{"compound": "YSc2In2N5", "space_group": "R-3m", "system": "under biaxial strain of -1.5% in the (0001) plane", "method": "PET-OMAD-S+D3(BJ) (machine-learned potential)", "direction-averaged lattice contribution to the thermal conductivity at room temperature [W/(m K)]": 12.44, "lattice thermal conductivity perpendicular to the c axis at room temperature [W/(m K)]": 14.17, "lattice thermal conductivity in the c direction at room temperature [W/(m K)]": 8.989, "mean κ_lat of the monoisotopic crystal at room temperature [W/(m K)]": 12.45}
{"compound": "MgZn5S3Se3", "space_group": "P3m1", "method": "PBEsol", "remark": "doubtful", "direction-averaged lattice contribution to the thermal conductivity at room temperature [W/(m K)]": 11.07, "lattice thermal conductivity in the c direction at room temperature [W/(m K)]": 7.503}